crystal, space group, theory, result
Zr₃AlGe₅, Amm2, r2SCAN, energy above the ground-state hull 0.0 meV/atom; cohesive energy of the solid 5.09 eV atom⁻¹; DOS(E_F) 0.24 per eV per atom; bare linear specific-heat coefficient γ_b 5.13 mJ/(mol K²); calculated density 6.74 g/cm3
Y₆C₂SeS₃, C2/m, r2SCAN, energy above the ground-state hull 25 meV/atom; cohesive energy of the solid 6.04 eV atom⁻¹; DOS(E_F) 0.27 per eV per atom; bare linear specific-heat coefficient γ_b 7.7 mJ/(mol K²); calculated density 5.01 g/cm3
Pd₃InP, P1, r2SCAN, energy above the ground-state hull 83 meV/atom; cohesive energy of the solid 4.11 eV atom⁻¹; DOS(E_F) 0.25 per eV per atom; bare linear specific-heat coefficient γ_b 3.00 mJ/(mol K²); calculated density 9.19 g/cm3
MgIn₄Ga₄, I4/mmm, r2SCAN, energy above the ground-state hull 116 meV/atom; cohesive energy of the solid 2.46 eV atom⁻¹; DOS(E_F) 0.36 per eV per atom; bare linear specific-heat coefficient γ_b 7.65 mJ/(mol K²); calculated density 6.44 g/cm3
Cu₃ZnCr₄O₁₂, Im-3, r2SCAN+U, energy above the ground-state hull 128 meV/atom; DOS(E_F) 0.49 per eV per atom; bare linear specific-heat coefficient γ_b 23.0 mJ/(mol K²); calculated density 5.83 g/cm3
WPt₆Cu₅, Cmmm, r2SCAN, energy above the ground-state hull 10 meV/atom; cohesive energy of the solid 5.34 eV atom⁻¹; DOS(E_F) 0.48 per eV per atom; bare linear specific-heat coefficient γ_b 13.6 mJ/(mol K²); calculated density 16.75 g/cm3; ΔE_f with SOC -0.198 eV atom⁻¹
SrGaIrO₆, P312, r2SCAN, energy above the ground-state hull 76 meV/atom; cohesive energy of the solid 4.80 eV atom⁻¹; DOS(E_F) 0.40 per eV per atom; bare linear specific-heat coefficient γ_b 8.46 mJ/(mol K²); calculated density 6.02 g/cm3; ΔE_f with SOC -1.611 eV atom⁻¹
Ag₈Zn₃Al₂, C2/m, r2SCAN, energy above the ground-state hull 85 meV/atom; cohesive energy of the solid 2.63 eV atom⁻¹; DOS(E_F) 0.27 per eV per atom; bare linear specific-heat coefficient γ_b 8.2 mJ/(mol K²); calculated density 8.20 g/cm3